Calculations on K4H2ClBr (P2/m) (at 8 GPa) with r²SCAN yield a longest K–neighbour distance in the first coordination sphere of 2.984 angstrom and a (V − V0)/V0 of -25.91 %.